La3TiAl2O9 in P-3m1 by EV93 (remark: another spin order may be lower) → magnetic moment 1.00 μB/formula unit